First-principles data

crystal	symmetry	functional	layer net moment [μB per formula unit]	layer thickness between outermost nuclei [Å]	layer strain when freed [%]	layer spacing in the crystal [Å]	shortest contact between layers [Å]
MnPS4	C2/m, no. 12	r2SCAN+rVV10	2.08	2.58	0.0	5.67	3.63